Calculated properties

Within HSE06+D3, monoclinic C$_{12}$H$_9$NOS$_2$ [No. 14] (at 2 GPa) is found to have a length of lattice vector a of 6.685 Å, a b-axis lattice constant of 6.817 Å, a unit cell dimension c of 21.40 Å, a ρ$_{calc}$ of 1.686 g/cm3, a mean nearest-neighbour distance of 1.202 Å and a smallest first-neighbour distance of nitrogen of 1.366 Å.
GdFePd6 [Fm-3m] was studied in DFT (r2SCAN), where its highest magnetic moment on any atom equals 7.03 Bohr magnetons, its magnetization equals 0.26 T, its magnitude of the spin polarisation P at the Fermi energy equals 37 % and its energy of the lowest non-ferromagnetic order relative to the ferromagnetic state equals -29 meV per magnetic atom.
Within DFT (r2SCAN), Zr2BS [P63/mmc] is found to have an elastic shear modulus of 108 GPa and a Young modulus of 260 GPa.
triclinic C$_{18}$H$_{34}$Ge$_4$S$_2$ [No. 2] was studied in r2SCAN+rVV10 shifted to the HSE06 gap, where its E$_{onset}$ (direct absorption, α = 1/μm) equals 3.25 eV, its computed offset of the absorption onset above the band gap equals 0.08 eV, its E$_{onset}$ (direct absorption, α = 10/μm) equals 3.25 eV, its direct-transition absorption coefficient α(589 nm) equals 0.00 per μm and its limiting efficiency of a 0.5-micrometre-thick solar cell based on the direct absorption spectrum equals 2.0 %.
rhombohedral NiMo$_3$Se$_8$ [No. 148] was studied in DFT (r2SCAN) (remark: doubtful), where its lowest Γ-point phonon frequency excluding acoustic modes (imaginary reported as negative) equals 94.37 cm^-1.
cubic La$_6$Al$_2$NO [No. 225] was studied in PET-OMAD-S (machine-learned potential), where its longitudinal sound velocity v$_l$ (polycrystalline) equals 4.109 km s⁻¹, its v$_t$ (polycrystal) equals 2.135 km s⁻¹ and its Debye temperature from elastic wave velocities equals 241.5 K.
Within DFT (PBEsol), ScAg3As2O8 [C2/m] (+2% uniaxial strain along [010]) (remark: doubtful) is found to have a mean electronic dielectric constant ε$_∞$ of 4.773 and a direction-averaged n(0) of 2.185.
Within DFT (r2SCAN), monoclinic MgAg$_2$Al$_2$ [No. 12] (+2.4% biaxial strain in the (001) plane) is found to have a N(E) within ~0.2 eV of E$_F$ of 0.228 states/eV per atom and a mean in-plane normal stress in the tension-positive convention of 2.449 GPa.
Within DFT (r2SCAN), orthorhombic LaTi$_2$CoIr [No. 63] is found to have an average distance d$_{avg}$ from Co to the 5 nearest atoms of 2.454 Å.
Within r2SCAN+rVV10, cubic La$_3$ZnCl$_3$ [No. 214] is found to have a net magnetization of 0.0 Bohr magnetons per atom.
orthorhombic Sn$_5$PTe$_4$ [No. 44] was studied in r2SCAN+rVV10, where its enthalpy of formation equals -0.2 eV per atom.
Within DFT (r2SCAN), monoclinic Nb$_2$FeGe$_2$ [No. 12] is found to have a Drude plasma frequency of 1.56 eV, a r.m.s. Fermi speed of 1.95 ×10⁵ m/s, a product of resistivity and mean free path of 43.4 ×10⁻¹⁶ Ω m², a smallest principal plasma frequency of 1.36 eV, a largest intraband plasma frequency of 1.68 eV and a best-axis ρλ of 38.8 ×10⁻¹⁶ Ω m².
triclinic C$_{15}$H$_{12}$MoN$_2$O$_6$ [No. 2] was studied in r2SCAN+rVV10, where its electron effective mass equals 32.00 mₑ.
monoclinic Zn$_8$AgAu [No. 10] (on the lattice of Ni8AgAu) was studied in DFT (r2SCAN) (remark: without LO-TO splitting), where its ω$_{max}$(Γ) equals 314 cm^-1.
Within DFT (PBEsol), RbNa2H3 [Immm] is found to have an enthalpy of formation of -0.2 eV per atom.
the Ge–Al$_2$Mg$_2$O$_5$ interface was studied in DFT (r2SCAN) (remark: a learned potential made the glass; this method failed its lab check), where its ρ (insulator) equals 2.834 g/cm3 and its ion-clamped dielectric constant of the insulator equals 2.681.